{"compound": "NbTaN", "space_group": "P4/nmm", "method": "PBEsol+DMFT", "γ [mJ/(mol K²)]": 4.266}
{"compound": "Sn2Pd2Ba", "space_group": "P4/nmm", "method": "r2SCAN", "energy above the convex hull [meV atom⁻¹]": 0.0, "cohesive energy (E_coh) [eV per atom]": 4.10, "DOS at the Fermi level [per eV per atom]": 0.52, "band value of the electronic specific heat coefficient [mJ/(mol K²)]": 6.10, "volumetric mass density [g/cc]": 7.95, "ΔHf (incl. SOC) [eV per atom]": -0.745}